With r2SCAN+SOC, we obtain for CaLaZn in I4mm, No. 107 a cell volume (Z = 2) of 183.8 Å³.

With DFT-r2SCAN, we obtain for CuSiSr in I41md, No. 109 a unit cell volume (12 atoms) of 265.9 Å³ and a volume per atom of 22.16 Å³.

Calculations on BaErCuTe2Se in Cmcm with r2SCAN+rVV10 yield a unit cell volume of 678.2 Å³, a number of atoms in the cell of 24 and a volume per atom of 28.26 Å³.

Calculations on AsFeNi in P-62m, No. 189 with BEEF-vdW (remark: not the ground state; doubtful) yield a conventional cell volume (Z = 3) of 116.1 Å³.

Calculations on As2CsH2Rb in Cm, No. 8 with DFT-PBEsol (remark: doubtful: it relaxed to a cell whose proportions differ from the given one's by over 8%) yield a cell volume (12 atoms) of 315.2 Å³ and a volume per atom of 26.27 Å³.

Calculations on Zr4AsTe5 in R-3m with DFT-r2SCAN yield a cell volume V (hexagonal axes) of 850.2 Å³ and a number of atoms in the cell of 30.

With SevenNet-0 (machine-learned potential), we obtain for Ni a unit cell volume (4 atoms) of 43.04 Å³ and a volume per atom of 10.76 Å³.

With DFT-r2SCAN, we obtain for Ca5Ge2N6 in C2/c, No. 15 a volume of the unit cell of 782.1 Å³, a number of formula units Z of 4 and a volume per atom of 15.04 Å³.

Calculations on MgSi2 in R-3m, No. 166 with PET-OMAD-S (machine-learned potential) yield a unit cell volume (hexagonal axes, 9 atoms) of 169.6 Å³.

Calculations on AuBiCa in F-43m, No. 216 with DFT-PBEsol yield a unit cell volume of 321.3 Å³, a number of atoms in the cell of 12 and a volume per atom of 26.78 Å³.

With r2SCAN+D3(BJ), we obtain for Ag2MgS4Ti in I-42m, No. 121 a conventional cell volume (Z = 2) of 356.7 Å³.

Calculations on C2CuN3 in Cmcm, No. 63 with HSE06+D3 yield a volume of the unit cell (Z = 4) of 354.7 Å³ and a volume per atom of 14.78 Å³.

With vdW-DF3-opt2, we obtain for Cu2O5S2Sc2Sr3 in I4/mmm, No. 139 a unit cell volume of 425.0 Å³ and a number of formula units Z of 2.

Calculations on AsGaInSb in R3m, No. 160 with mBEEF yield a cell volume V (hexagonal axes) of 346.5 Å³ and a number of formula units Z of 3.

With DFT-PBEsol, we obtain for cubic antiperovskite GaNNi3 a unit-cell volume of 51.99 Å³ and a number of atoms in the cell of 5.

With DFT-r2SCAN, we obtain for CuO6PbPt2 in Cmmm, No. 65 a conventional cell volume (Z = 2) of 245.7 Å³.

With DFT-PBEsol, we obtain for N3Ru2Ta4 in C2/m, No. 12 a unit cell volume (18 atoms) of 225.4 Å³.

Calculations on α-I3Ru in R-3, No. 148 with r2SCAN+rVV10 yield a unit-cell volume (hexagonal axes, 24 atoms) of 765.7 Å³.

With DFT-r2SCAN, we obtain for CaIn2TiO6 in R3 a conventional cell volume (hexagonal axes) of 373.5 Å³ and a number of atoms in the cell of 30.

Calculations on In2NSb in P-4m2, No. 115 with vdW-DF-cx yield a conventional cell volume of 98.08 Å³ and a number of atoms in the cell of 4.

Calculations on MgZnSe2 in Pmn21 with DFT-r2SCAN yield a unit cell volume (8 atoms) of 195.5 Å³ and a volume per atom of 24.44 Å³.

Calculations on Cd4SSe3 in P-4m2, No. 115 with DFT-r2SCAN yield a unit cell volume of 223.6 Å³ and a number of formula units Z of 1.

Calculations on PbS4Zn3 in P-43m, No. 215 with DFT-PBEsol yield a volume of the unit cell of 180.5 Å³ and a number of atoms in the cell of 8.

Calculations on Al2Se4Zn in Aem2, No. 39 with DFT-PBE yield a unit cell volume (28 atoms) of 697.2 Å³ and a volume per atom of 24.90 Å³.

With DFT-r2SCAN, we obtain for Be15HgS16 in I-43m, No. 217 a volume of the unit cell of 963.2 Å³ and a number of atoms in the cell of 64.

Calculations on Mg2AgAlTe4 in I-42m with PET-OMAD-S (machine-learned potential) yield a conventional cell volume of 506.4 Å³ and a number of atoms in the cell of 16.

Calculations on Cu2MgS2Se2Si in C2, No. 5 with DFT-r2SCAN yield a cell volume V (Z = 2) of 322.9 Å³.

With PET-MAD-S 1.6 (machine-learned potential), we obtain for In4S3Se in Pm-3m, No. 221 a volume of the conventional unit cell (8 atoms) of 185.3 Å³.

With r2SCAN+U, we obtain for SrMoF6 in Fm-3m a conventional cell volume of 670.7 Å³ and a number of atoms in the cell of 32.

Calculations on AgB in P63/mmc, No. 194 with DFT-r2SCAN yield a volume of the unit cell of 51.60 Å³, a number of formula units Z of 2 and a volume per atom of 12.90 Å³.

Calculations on AsMg6P3 in R-3m, No. 166 with PET-OMAD-S (machine-learned potential) yield a conventional cell volume (hexagonal axes, 30 atoms) of 654.0 Å³.

With PET-OMAD-S (machine-learned potential), we obtain for BGa3N8Sc4 in Pm, No. 6 a volume of the conventional unit cell of 191.2 Å³ and a number of formula units Z of 1.